Simulation summary

Sr3Cu2Cd2P4 (P-3m1) was studied in r2SCAN, where its calculated band gap E<sub>g</sub> equals 0.51 eV. Mn<sub>3</sub>NbP<sub>6</sub>O<sub>24</sub> (R3, #146) was studied in r2SCAN+U, where its electronic density of states at the Fermi level N(E<sub>F</sub>) equals 0.36 per eV per atom. Within r2SCAN+U, CoBa<sub>2</sub>F<sub>6</sub> (P-1, #2) (absolute temperature 300 K) is found to have a frequency ω at which the normalized cumulative κ<sub>L</sub> reaches 50% of 44 cm^-1 and a frequency ω at which the normalized cumulative κ<sub>L</sub> reaches 90% of 260 cm^-1. Within r2SCAN+rVV10 with HSE06 band edges, substitutional O on the P site (O<sub>P</sub>) in ZnCaBaP<sub>2</sub> (Cmc2<sub>1</sub>, #36) (4a site at (0, 0.45, 0.51)) is found to have a (+/0) CTL above the VBM of 1.18 eV and a (+/0) CTL below the CBM of 0.02 eV.